DFT results

* LuZrCo4B4 (P4/mmm): DFT-r2SCAN total spin moment 0.00 μB per formula unit